Al₄Fe₁₇Ga₄V₇ in #139, double counting: fixed, bands: r2scan, kelvin: 600 by r2SCAN+DMFT at 600 K with a fixed double counting (remark: sensitive to the assumed scattering) -> paramagnet's power factor at 600 K by DMFT 5.7 μW/(cm K²)